DFT results

When Sc₂SiS [#141] is calculated with HSE06 hybrid DFT, the unit cell volume is 305.1 Å³ and the number of formula units Z is 4.
When RbZnAuS₂ [#67] is calculated with HSE06 hybrid DFT, the unit cell volume is 519.4 Å³ and the number of formula units Z is 4.
When Sc₃AsSe₃ [#221] is calculated with r²SCAN+rVV10, the unit cell volume (Z = 1) is 156.9 Å³.
We ran r²SCAN+D4 on CuScHf3Ge4Se12 [P21] and found that its unit cell volume (42 atoms) is 1059 Å³.